Simulation summary

Compound & Symmetry & Theory & Theoretical VBM–CBM gap [eV] \\
\hline
CuFeBr2I2 & P1 & HSE03 & 1.80 \\
AsTe$_{16}$Se$_7$O$_{56}$ & Cm, monoclinic & HSE06+D3 & 0.00 \\